Calculations on a pair of Bi_F and F_Bi antisite defects in tetragonal BiF5 (I4/m, no. 87) (charge: 0) with r2SCAN+rVV10 (remark: ends as another defect, in which an exchanged atom lies far from the site that it was given) yield a formation energy of a pair of neighbouring anti-site defects of 2.27 eV.
With r2SCAN+rVV10, we obtain for Cu and Ga on each other's sites in Cu3Ga3Te4Se2 (C2) (charge: 0) a formation energy of a pair of neighbouring anti-site defects of 0.82 eV.